Simulation summary

DFT (r2SCAN) gives hexagonal V₅P₃N (P6₃/mcm) a volume of 11.4 Å³ per atom.
DFT (LDA) gives the (101̄0) facet of rhombohedral Cs₄BeP₂ (R3̄m) (8.6 Å thick) a surface ionization energy of 1.74 eV.
DFT (r2SCAN) predicts that scheelite calcium wolframate has a band edge's slope at 300 K (conduction edge at a fixed lattice) of -0.54 meV/K, a band edge's zero point shift (conduction edge at a fixed lattice) of -385 meV and a band edge's shift at 300 K (conduction edge at a fixed lattice) of -467 meV.
DFT (r2SCAN) gives orthorhombic TlY₂AgS₄ (Cmcm) an electrons per atom (filled shells, S 3p) of 4.8 and a band centre from the valence band top (filled shells, S 3p) of -2.75 eV.
DFT (r2SCAN) predicts that tetragonal MgBeTe₂ (I4̄2d) (remark: signs depend on the cell's orientation) has a second-harmonic coefficient (d14) of 10.5 pm/V.
DFT-PBEsol predicts that LaPdZn (Pnma) (-2% uniaxial strain along [001]) has a volume of 20.7 Å³ per atom.
hybrid DFT (HSE06) gives Rb2Ca2O3 (P21/c) a calculated band gap of 3.88 eV.
DFT-PBEsol predicts that hexagonal W₄Ni₃ (P6/mmm) has a lowest optical phonon at the zone centre (negative if imaginary) of 49.08 cm⁻¹.